Calculated properties

According to r2SCAN+rVV10, B9O13Cl (space group C2) has a magnetic moment per atom of 0.00 Bohr magnetons per atom. At the HSE06 hybrid DFT level, tetragonal Ca2CuFeO4 (space group P4/mmm, no. 123) ((001) biaxial strain, ε = +3.6%) shows a magnetic moment per atom of 0.55 Bohr magnetons per atom. According to DFT (PBE), cubic AlB4O6N (space group F-43m, no. 216) has a magnetic moment per atom of 0.00 Bohr magnetons per atom. According to HSE06 hybrid DFT, orthorhombic LiMg2Ta3O10 (space group Amm2, no. 38) has a magnetic moment per atom of 0.00 Bohr magnetons per atom. According to DFT (PBE), tetragonal BaPtAl4Si2 (space group P4/mmm, no. 123) has a magnetic moment per atom of 0.00 Bohr magnetons per atom. According to r2SCAN meta-GGA, vacancy-ordered double perovskite rubidium hexabromopalladate has a magnetic moment per atom of 0.00 Bohr magnetons per atom. According to r2SCANh, β-sodium gallate has a magnetic moment per atom of 0.00 Bohr magnetons per atom. At the r2SCAN meta-GGA level, Nb3Bi2 (space group I4/mmm) shows a magnetic moment per atom of 0.00 Bohr magnetons per atom. At the r2SCAN+U level, monoclinic KFeOF2 (space group Cm, no. 8) shows a magnetic moment per atom of 0.00 Bohr magnetons per atom. According to r2SCAN meta-GGA, tetragonal CaNiZnSi2 (space group I-4m2, no. 119) has a magnetic moment per atom of 0.00 Bohr magnetons per atom. According to HSE06 hybrid DFT, orthorhombic BaPtO2 (space group Cmcm, no. 63) has a magnetic moment per atom of 0.00 Bohr magnetons per atom. According to DFT (PBEsol), rhombohedral Li2ScCu2As2 (space group R-3m, no. 166) has a magnetic moment per atom of 0.00 Bohr magnetons per atom. According to HSE06 hybrid DFT, tetragonal ordered Mg0.5Zn0.5O (space group I4_1/amd, no. 141) has a magnetic moment per atom of 0.00 Bohr magnetons per atom. At the r2SCAN+rVV10 level, ThC2 (space group C2) shows a magnetic moment per atom of 0.00 Bohr magnetons per atom. According to r2SCAN+rVV10, hexagonal Mn3SeS2 (space group P-62m, no. 189) has a magnetic moment per atom of 0.00 Bohr magnetons per atom. According to vdW-DF3-opt2, MoO2Br2 (space group Cc) has a magnetic moment per atom of 0.00 Bohr magnetons per atom. According to r2SCAN+D3, monoclinic ZrSe3 (zirconium triselenide) (space group P2_1/m, no. 11) has a magnetic moment per atom of 0.00 Bohr magnetons per atom. At the r2SCAN meta-GGA level, SrMgZn4P4 (space group C2/m) shows a magnetic moment per atom of 0.00 Bohr magnetons per atom. According to r2SCAN meta-GGA, Ca2NiFeO6 (space group P21/c) has a magnetic moment per atom of 0.40 Bohr magnetons per atom. At the r2SCAN+rVV10 level, orthorhombic V2F7 (space group Imma, no. 74) shows a magnetic moment per atom of 0.33 Bohr magnetons per atom. According to DFT (PBE), monoclinic K2CaHfTe4 (space group P2/m, no. 10) has a magnetic moment per atom of 0.00 Bohr magnetons per atom. According to r2SCAN meta-GGA, ScZrPt2 (space group Amm2) has a magnetic moment per atom of 0.00 Bohr magnetons per atom. At the r2SCAN meta-GGA level, trigonal Li2CeP2 (space group P-3m1, no. 164) shows a magnetic moment per atom of 0.00 Bohr magnetons per atom. At the DFT (PBEsol) level, tetragonal BaHg2Sn2 (space group I4/mmm, no. 139) shows a magnetic moment per atom of 0.00 Bohr magnetons per atom.